First-principles data

NbWS3Cl [P3m1] by HSE06+D3 => magnetic moment 0.00 μB/formula unit
Ag2Fe2ZrO5 [C2/m] by r2SCAN+U => magnetic moment 0.00 μB/formula unit
Na2MgSiTe4 [I-4] by HSE06 => magnetic moment 0.00 μB/formula unit
YIrH6 [F-43m] by r2SCAN => magnetic moment 0.00 μB/formula unit
Bi2O3 [I213] by r2SCAN => magnetic moment 0.00 μB/formula unit
ruarsite (RuAsS) by r2SCAN => magnetic moment 0.00 μB/formula unit
C3 O1 Sc1 Zr3 [#123] by r2SCAN => magnetic moment 0.00 μB/formula unit
Ag3 F7 V1 [#8] by optB88-vdW (remark: another spin order may be lower) => magnetic moment 1.00 μB/formula unit
Cl2 K3 Na1 S3 [#31] by r2SCAN+rVV10 => magnetic moment 0.00 μB/formula unit
Gd3 Lu1 Mo6 O24 [#1] by r2SCAN (remark: the magnetic order is undecided) => magnetic moment 21.00 μB/formula unit
Ba1 Si2 Zr4 [#63] by r2SCAN (remark: the magnetic order is undecided) => magnetic moment 0.41 μB/formula unit
Co2Ni2Pt3 [C2/m] by r2SCAN => magnetic moment 6.61 μB/formula unit